Computed values

Formula & Symmetry & System & Theory & Remark & Result \\
\hline
Al$_4$Y$_2$Sr$_6$O$_{15}$ & C2 & Mn-for-Y substitution & HSE & - & transition level above valence band (+1/0) 1.11 eV; transition level below conduction band (+1/0) 4.62 eV; transition level above valence band (0/-1) 2.45 eV; transition level below conduction band (0/-1) 3.27 eV \\
tetragonal MgGeAs$_2$(001) on tetragonal CdSnP$_2$(100), coincidence cell 3 & - & - & r2SCAN+rVV10 & - & shortest distance across 2.29 Å \\
MoMgF$_6$ & R-3 & - & r2SCAN+U & - & volume 13.3 Å³/atom \\
Mg3Cd3Se5Te & P3m1 & - & PBEsol0+SOC & - & calculated band gap 1.67 eV \\
hcp Al & P63/mmc & +1.6% uniaxial strain along [0001] & GW (G₀W₀@PBEsol) & - & mean Fermi velocity 14.72 10⁵ m/s \\
Au$_2$PdNb & P4/mmm & - & r²SCAN & - & reflectance (450 nm) 58 %; reflectance (550 nm) 57 %; reflectance (633 nm) 66 %; reflectance (650 nm) 67 % \\
Sr$_3$SbAs$_2$ & P-62m & - & r2SCAN+rVV10 & - & energy above hull 21 meV/atom; cohesive energy 3.69 eV/atom; density 4.51 g/cm³; formation energy with spin-orbit coupling -1.231 eV/atom \\
NiPr & Cmcm & - & r²SCAN & - & unscreened plasma energy of free electrons 4.36 eV; least unscreened plasma energy over polarisations 3.21 eV; lowest plasmon 11.91 eV; plasmonic quality −ε1/ε2 at 633 nm 0.06; sunlight absorbed by an opaque piece 39 %; daylight through a 10 nm film 18 % \\
SrZrAs$_2$O$_8$ & C2/m & - & r²SCAN & - & elastic constant (C11) 69.9 GPa; elastic constant (C12) 41.0 GPa; elastic constant (C13) 24.9 GPa; elastic constant (C22) 178 GPa; elastic constant (C23) 52.6 GPa; elastic constant (C33) 102 GPa \\
tetragonal TaMoN(001) on cubic BaTe(100) & - & - & r2SCAN+rVV10 & - & shortest distance across 2.99 Å; interface dipole 0.117 eV \\
NaTlB$_2$H$_8$ & R-3m & - & r2SCAN shifted to the HSE06 gap + spin-orbit coupling & - & refractive index at 589 nm (across c) 1.82; refractive index at 589 nm (along c) 1.83 \\
ZnNiY$_2$Si$_2$ & Pmm2 & at 7.5 GPa & GGA-PBEsol & doubtful: it relaxed to a cell whose proportions differ from the given one's by over 8%; without LO-TO splitting & top optical phonon 389 cm-1 \\